Pt was studied in GGA-PBE, where its unit cell volume equals 62.56 Å³, its number of atoms in the cell equals 4 and its volume per atom equals 15.64 Å³.
BMgO3Tl (space group P213) was studied in r²SCAN, where its unit cell volume equals 331.2 Å³ and its number of atoms in the cell equals 24.
Within PET-OMAD-S (machine-learned potential), alpha-GeTe (space group R3m) is found to have a unit cell volume (hexagonal axes, 6 atoms) of 156.6 Å³.
Within r²SCAN, AgAu (space group P63/mmc) is found to have a cell volume (4 atoms) of 69.62 Å³.
Within r²SCAN, AtBaLiO6Sr (space group F-43m) is found to have a cell volume V of 551.1 Å³ and a number of formula units Z of 4.
CrY (space group Pm-3m) was studied in r²SCAN, where its unit cell volume (2 atoms) equals 48.64 Å³ and its volume per atom equals 24.32 Å³.
Within r²SCAN, GeRhTe (space group Pbca) is found to have a cell volume of 476.5 Å³ and a number of atoms in the cell of 24.
Within r2SCAN+rVV10, GaCrS2 (space group Cm) is found to have a cell volume V (16 atoms) of 312.2 Å³.
Within GGA-PBEsol, EuSr (space group Cmmm) is found to have a unit cell volume of 179.8 Å³ and a number of atoms in the cell of 4.
Within GGA-PBE, Se2SnZn (space group I4/mcm) is found to have a unit cell volume (Z = 4) of 367.5 Å³.
Within GGA-PBE, CCa8Ge (space group Fm-3m) is found to have a cell volume (40 atoms) of 1371 Å³.
Within r2SCAN+rVV10, KScSe4 (space group P4/nbm) is found to have a unit cell volume of 295.9 Å³, a number of formula units Z of 2 and a volume per atom of 24.66 Å³.
Within LDA, dhcp Al is found to have a unit cell volume (4 atoms) of 63.03 Å³.
As2Zr (space group Pnma) was studied in PET-OMat-S (machine-learned potential), where its cell volume equals 231.9 Å³ and its number of formula units Z equals 4.
AgIBr2 (space group C2/m) was studied in HSE, where its volume of the conventional unit cell equals 272.1 Å³, its number of formula units Z equals 2 and its volume per atom equals 34.01 Å³.
Ga2HfIn (space group P4/mmm) was studied in r²SCAN, where its cell volume (8 atoms) equals 149.3 Å³.